r²SCAN run on MnCo3 (Pm-3m) finished: unit cell volume (Z = 1) = 46.84 Å³
r²SCAN+rVV10 run on BePt (No. 221) finished: conventional cell volume = 22.48 Å³, number of formula units Z = 1